{"compound": "PtPd21Ge8Te6", "space_group": "Cm", "method": "r²SCAN", "unit cell volume (72 atoms) [Å³]": 1269}
{"compound": "LaRhPdSnAs", "space_group": "P4/nmm", "method": "r²SCAN", "unit cell volume (Z = 2) [Å³]": 208.5}
{"compound": "MoAl4", "space_group": "Cm", "method": "r²SCAN", "cell volume (30 atoms) [Å³]": 474.9}
{"compound": "MgSnCSe", "space_group": "Aem2", "method": "r²SCAN", "unit-cell volume (32 atoms) [Å³]": 669.0}
{"compound": "NiKCs3O4", "space_group": "Cm", "method": "PET-OMat-S (machine-learned potential)", "cell volume V [Å³]": 442.1, "number of atoms in the cell": 18}
{"compound": "Tl6SeSF2", "space_group": "P1", "method": "r2SCAN+rVV10", "volume of the unit cell (10 atoms) [Å³]": 267.0}
{"compound": "SnAg2MgSe4", "space_group": "I-42m", "method": "CAM-B3LYP", "cell volume V (Z = 2) [Å³]": 446.3}
{"compound": "Pt3Ru", "space_group": "R-3m", "method": "LDA", "unit cell volume (hexagonal axes, 24 atoms) [Å³]": 344.2}